DFT results

Q: What does r²SCAN+rVV10 give for gallium oxyhydroxide (P6_3mc)?
A: The effective mass of electrons is 0.33 m₀.

Task: estimate the DFT (r2SCAN) result for K2CdZn2S4 (C2/m).
Answer: effective mass of electrons 0.29 m₀

Q: What does r²SCAN+rVV10 give for BaMnS2 (Pnma)?
A: The effective mass of electrons is 0.72 m₀.

Q: What does hybrid DFT (HSE06) give for MgCr2SnO6 (R3)?
A: The effective mass of electrons is 1.48 m₀.

Q: What does HISS give for NaIn2BiI6 (R3) (remark: doubtful)?
A: The effective mass of electrons is 0.72 m₀.

Q: What does r²SCAN+U give for ThV2O6 (C2/m)?
A: The effective mass of electrons is 5.30 m₀.

Task: estimate the DFT-PBEsol result for LiCd2GaS4 (I-4) ((001) biaxial strain, ε = +3%).
Answer: effective mass of electrons 0.20 m₀

Q: What does r²SCAN+rVV10 give for TlScCl4 (P2/c)?
A: The effective mass of electrons is 4.30 m₀.